Computed values

| Compound | Case | Theory | Calculated band gap [eV] | experiment |
|---|---|---|---|---|
| zinc-blende AlAs | uniaxial strain ∥ [111]: +2.25%, transverse dimensions constant | GW (G₀W₀@PBE) | 2.01 | unstrained AlAs (F-43m): band gap = 2.16 eV (298 K) |